Simulation summary

Q: What does DFT (r2SCAN) give for InCu6Y6Ge2 [No. 12]?
A: The minimum distance from Ge to its nearest neighbors is 2.681 Å and the longest Ge–X distance (X = first-shell neighbor) is 2.681 Å.